DFT results

Crystal  Symmetry  System  Method  Remark  Result
UCo4B4  P42/nmc, no. 137  dilute Cu solute  r2SCAN meta-GGA  -  dilute heat of solution of Cu 0.99 eV; dissolution energy of copper at saturation 0.99 eV; change in supercell volume due to one Cu atom 1.4 Å3; excess of the dissolution enthalpy at saturation over its element-referenced value 0.00 eV
CdSc8In22TcS48  R3, no. 146  -  HSE06 hybrid DFT  -  theoretical electronic band gap 2.03 eV
Al0.73Hf0.27O0.7N0.62 glass  -  -  r2SCAN+rVV10  a learned potential made the glass; this method failed its lab check; its conductivities tend to be low  Allen–Feldman thermal conductivity κAF at 300 K 0.962 W/m·K; 300 K thermal diffusivity 0.400 mm²/s
Ga4NAs2P  P3m1, no. 156  -  revTPSS  doubtful: it includes the strain energy of another functional's geometry  ΔHf -0.15 eV atom⁻¹
ordered AgIn0.5Ga0.5  P4/mmm, no. 123  -  SG4  -  minimum optical phonon frequency ω_min at the Γ point (imaginary modes negative) 43.27 cm-1
Ba3NpNb2O9  P-3m1, no. 164  -  r2SCAN meta-GGA  -  Np-projected spin moment magnitude from a calculation with spin-orbit coupling 2.41 μ_B; Nb-projected spin moment magnitude from a calculation with spin-orbit coupling 0.07 μ_B
K3H5P4O14  C2/c  -  r2SCAN meta-GGA  -  energy spacing of the two uppermost valence bands 0.00 eV
SrPbFeNbO6  F-43m, no. 216  -  HSE06 hybrid DFT  not the ground state; doubtful: two programs disagree under PBEsol  crystallographic density Dx 7.110 g/cc; mean nearest-neighbour distance 2.143 Å; lattice constant a 7.959 Å; mean Sr–neighbor distance (12 nearest neighbors) 2.814 Å
Sr4P2BrCl  P2/m  -  r2SCAN+rVV10  -  elastic constant C11 73.0 GPa; elastic constant C12 20.8 GPa; elastic constant C13 21.3 GPa; elastic constant C22 73.1 GPa; elastic constant C23 21.4 GPa; elastic constant C33 48.6 GPa
Ag3SbS4  Pmn21, no. 31  -  HSE06 hybrid DFT  -  theoretical smallest direct gap 1.19 eV
HfTe3Se  Ama2, no. 40  -  DFT (PBEsol)  -  ΔHf -0.58 eV atom⁻¹
Sr2Cu(PO4)2  C2/m, no. 12  for T = 600 K  r2SCAN meta-GGA  -  lattice thermal conductivity κL of an individual 100 nm crystallite along the a axis 1.5 W/m·K; phonon thermal conductivity in the b direction inside one 100 nm grain 1.9 W/m·K; phonon thermal conductivity in the c direction inside one 100 nm grain 1.2 W/m·K
Ba6ZrO8  Fm-3m  -  HSE06 hybrid DFT  -  theoretical electronic band gap 4.00 eV
LaAu3Sc4O12  Im-3  -  r2SCAN meta-GGA  -  electron DOS effective mass 3.0 m₀; CB effective density of states at 300 K 1.3e+20 cm⁻³; energy separation between the two lowest conduction bands 0.00 eV; effective hole mass 1.9 m₀; m*_DOS,h 8.4 m₀; NV (300 K) 6.2e+20 cm⁻³
Pb3HgSnS5  R3m, no. 160  -  DFT (PBEsol)  doubtful: the gap is so narrow that the bands may be inverted  CBM effective mass 0.15 m₀
NdCoGa  Pnma, no. 62  -  r2SCAN meta-GGA  4f levels left out  theoretical electronic band gap 0.00 eV
RbNa2GeF8  P2/m  -  r2SCAN meta-GGA  -  net magnetic moment μ 0.00 μ_B/atom
NdSBr  P21/c  (10-1) surface, ending in Br over Nd, from the bulk band edges  HSE06 hybrid DFT  4f levels left out  CBM depth below vacuum 2.99 eV
Ba3Au2In7  R-3m, no. 166  -  r2SCAN meta-GGA  -  number of 5p electrons per barium atom in filled states 6.0; band center ε_5p − EF of occupied Ba states -13.99 eV; number of 5d electrons per gold atom in filled states 9.7; band center ε_5d − EF of occupied Au states -4.66 eV; number of 5s electrons per indium atom in filled states 1.3; band center ε_5s − EF of occupied In states -5.24 eV
ordered MgSe0.5S0.5  P-4m2, no. 115  -  the RPA on formation and cohesion (on r2SCAN's orbitals)  -  RPA cohesive energy 3.57 eV atom⁻¹; energy of formation from the elements within the RPA -1.61 eV atom⁻¹
CuFeTeO6  P42nm, no. 102  -  r2SCAN+U and HSE06  -  static dielectric constant κ 17.0
Au2SnF8  P-1, no. 2  -  r2SCAN with spin–orbit coupling  The undoped crystal's own electrons and holes change the coefficient by 10 μV/K or more up to 10¹⁸ per cm³ at 900 K, and the second set's often at heavier doping and lower temperature too. Those values hang on the gap, and on giving electrons and holes the same relaxation time. r2SCAN usually makes a gap too narrow. HSE06 gives these bands a gap of 3.03 eV; The holes are so heavy that they may hop rather than move in bands, which the calculation assumes  intrinsic σ/τ along the most conductive axis at 900 K 0.00042 ×10¹⁸ per Ω m s; undoped electrical conductivity over relaxation time along the second principal axis at 900 K 9.6e-05 ×10¹⁸ per Ω m s; undoped σ/τ along the least conducting axis at 900 K 3.1e-05 ×10¹⁸ per Ω m s
MgGaRhO4  Imma  -  r2SCAN meta-GGA  -  energy spacing of the two uppermost valence bands 0.36 eV
ordered CdTe0.25S0.75  I-42m, no. 121  partner: Ag(001)  r2SCAN+rVV10  -  work of adhesion to Ag(001) (r2SCAN+rVV10) 0.93 J/m2; Wad/W_coh with Ag(001) (r²SCAN+rVV10) 0.36